| compound | symmetry | functional | theoretical density [g/cc] | E_compound − E_competing phases [meV per atom] | E_coh per atom [eV per atom] | electronic density of states at the Fermi level N(EF) [per eV per atom] |
|---|---|---|---|---|---|---|
| Li2Ca2N | R-3m | r²SCAN+rVV10 | 1.50 | 35 | 3.02 | 0.37 |